Simulation summary

r²SCAN run on Co3Fe5 [Im-3m] finished: rms vibrational amplitude of iron along a single axis at T = 298 K = 0.058 angstrom, rms vibrational amplitude of cobalt along a single axis at T = 298 K = 0.058 angstrom
r²SCAN run on Pd4La3Ge4 [Immm] finished: rms vibrational amplitude of lanthanum along a single axis at T = 298 K = 0.094 angstrom, rms vibrational amplitude of palladium along a single axis at T = 298 K = 0.105 angstrom, rms vibrational amplitude of germanium along a single axis at T = 298 K = 0.098 angstrom
r2SCAN+rVV10 run on Sc2Ba3S6 [I4/mmm] finished: rms vibrational amplitude of barium along a single axis at T = 298 K = 0.107 angstrom, rms vibrational amplitude of scandium along a single axis at T = 298 K = 0.087 angstrom, rms vibrational amplitude of sulfur along a single axis at T = 298 K = 0.117 angstrom
r2SCAN+rVV10 run on InCdPS [R3m] finished: rms vibrational amplitude of cadmium along a single axis at T = 298 K = 0.128 angstrom, rms vibrational amplitude of indium along a single axis at T = 298 K = 0.109 angstrom, rms vibrational amplitude of phosphorus along a single axis at T = 298 K = 0.104 angstrom, rms vibrational amplitude of sulfur along a single axis at T = 298 K = 0.112 angstrom
r²SCAN run on KZn4SbO7 [P63mc] finished: rms vibrational amplitude of potassium along a single axis at T = 298 K = 0.128 angstrom, rms vibrational amplitude of zinc along a single axis at T = 298 K = 0.083 angstrom, rms vibrational amplitude of antimony along a single axis at T = 298 K = 0.060 angstrom, rms vibrational amplitude of oxygen along a single axis at T = 298 K = 0.094 angstrom
r²SCAN run on Ga4In2O9 [P-3c1] finished: rms vibrational amplitude of indium along a single axis at T = 298 K = 0.061 angstrom, rms vibrational amplitude of gallium along a single axis at T = 298 K = 0.063 angstrom, rms vibrational amplitude of oxygen along a single axis at T = 298 K = 0.070 angstrom
r2SCAN+U run on V10BaO15 [Cmce] finished: rms vibrational amplitude of barium along a single axis at T = 298 K = 0.094 angstrom, rms vibrational amplitude of vanadium along a single axis at T = 298 K = 0.059 angstrom, rms vibrational amplitude of oxygen along a single axis at T = 298 K = 0.068 angstrom
r²SCAN run on CaGeF [R-3m] finished: rms vibrational amplitude of calcium along a single axis at T = 298 K = 0.096 angstrom, rms vibrational amplitude of germanium along a single axis at T = 298 K = 0.086 angstrom, rms vibrational amplitude of fluorine along a single axis at T = 298 K = 0.106 angstrom
r²SCAN run on ZrOSe [P2_13] finished: rms vibrational amplitude of zirconium along a single axis at T = 298 K = 0.067 angstrom, rms vibrational amplitude of oxygen along a single axis at T = 298 K = 0.078 angstrom, rms vibrational amplitude of selenium along a single axis at T = 298 K = 0.072 angstrom
r²SCAN run on Rb2TiSi3O9 [P63/m] finished: rms vibrational amplitude of rubidium along a single axis at T = 298 K = 0.119 angstrom, rms vibrational amplitude of titanium along a single axis at T = 298 K = 0.067 angstrom, rms vibrational amplitude of silicon along a single axis at T = 298 K = 0.066 angstrom, rms vibrational amplitude of oxygen along a single axis at T = 298 K = 0.098 angstrom
r²SCAN run on ErCsP2O7 [P2_1/c] finished: rms vibrational amplitude of cesium along a single axis at T = 298 K = 0.145 angstrom, rms vibrational amplitude of erbium along a single axis at T = 298 K = 0.078 angstrom, rms vibrational amplitude of phosphorus along a single axis at T = 298 K = 0.085 angstrom, rms vibrational amplitude of oxygen along a single axis at T = 298 K = 0.119 angstrom
r²SCAN run on Ba6Sc2W3O18 [R-3m] finished: rms vibrational amplitude of barium along a single axis at T = 298 K = 0.080 angstrom, rms vibrational amplitude of scandium along a single axis at T = 298 K = 0.063 angstrom, rms vibrational amplitude of tungsten along a single axis at T = 298 K = 0.057 angstrom, rms vibrational amplitude of oxygen along a single axis at T = 298 K = 0.086 angstrom
r2SCAN+rVV10 run on hydrohalite (NaCl·2H2O) finished: rms vibrational amplitude of sodium along a single axis at T = 298 K = 0.160 angstrom, rms vibrational amplitude of oxygen along a single axis at T = 298 K = 0.170 angstrom, rms vibrational amplitude of hydrogen along a single axis at T = 298 K = 0.222 angstrom, rms vibrational amplitude of chlorine along a single axis at T = 298 K = 0.163 angstrom
r2SCAN+U run on GaCr(BO3)2 [R-3] finished: rms vibrational amplitude of gallium along a single axis at T = 298 K = 0.056 angstrom, rms vibrational amplitude of chromium along a single axis at T = 298 K = 0.051 angstrom, rms vibrational amplitude of boron along a single axis at T = 298 K = 0.061 angstrom, rms vibrational amplitude of oxygen along a single axis at T = 298 K = 0.064 angstrom
r2SCAN+rVV10 run on In2AsP [I-42d] finished: rms vibrational amplitude of indium along a single axis at T = 298 K = 0.107 angstrom, rms vibrational amplitude of arsenic along a single axis at T = 298 K = 0.100 angstrom, rms vibrational amplitude of phosphorus along a single axis at T = 298 K = 0.099 angstrom
r2SCAN+rVV10 run on In2CuAgSe4 [I-4] finished: rms vibrational amplitude of silver along a single axis at T = 298 K = 0.177 angstrom, rms vibrational amplitude of copper along a single axis at T = 298 K = 0.153 angstrom, rms vibrational amplitude of indium along a single axis at T = 298 K = 0.122 angstrom, rms vibrational amplitude of selenium along a single axis at T = 298 K = 0.122 angstrom